Computed values

With r²SCAN, we obtain for cubic Laves phase LaOs2 a conventional cell volume (Z = 8) of 461.0 Å³ and a volume per atom of 19.21 Å³.
Calculations on Zn2AsBr (space group R3m) with r²SCAN yield a conventional cell volume (hexagonal axes, Z = 3) of 307.5 Å³ and a volume per atom of 25.62 Å³.
Calculations on Y3GaGe2 (space group Cmcm, no. 63) with PBE yield a conventional cell volume of 559.2 Å³, a number of atoms in the cell of 24 and a volume per atom of 23.30 Å³.
With r²SCAN, we obtain for Mn2Fe2Tc2O9 (space group P-3c1, no. 165) a conventional cell volume of 319.5 Å³, a number of formula units Z of 2 and a volume per atom of 10.65 Å³.
Calculations on Sr2SiSe4 (space group Pnma, no. 62) with HSEsol yield a conventional cell volume of 872.2 Å³ and a number of formula units Z of 4.
Calculations on Rb2CuP3S9 (space group P21, no. 4) with HSEsol yield a conventional cell volume of 837.9 Å³ and a number of formula units Z of 2.
With HSE06+D3, we obtain for nitronium nitrate (nitrogen pentoxide) a conventional cell volume (14 atoms) of 168.1 Å³.
With PBEsol, we obtain for Ti2MoNi (space group P4/mmm, no. 123) a conventional cell volume of 56.95 Å³ and a number of formula units Z of 1.
Calculations on Fe2RhCo (space group P4/mmm) with PBEsol yield a conventional cell volume (4 atoms) of 48.42 Å³.
With LDA, we obtain for Zn2GeSiN4 (space group P21, no. 4) a conventional cell volume of 168.6 Å³ and a number of formula units Z of 2.
With PBEsol, we obtain for Ta5Cr (space group C2/m, no. 12) a conventional cell volume of 199.5 Å³ and a number of formula units Z of 2.
With PBEsol, we obtain for Co2Pt (space group P-3m1, no. 164) a conventional cell volume of 36.83 Å³, a number of atoms in the cell of 3 and a volume per atom of 12.28 Å³.